Simulation summary

1. Ag8SbAsP (space group C2): HSEsol+SOC (remark: doubtful: it includes the strain energy of another functional's geometry) mixing energy relative to Ag8SbP2 and Ag8SbAs2 in the C2/m structure 2.760 meV atom⁻¹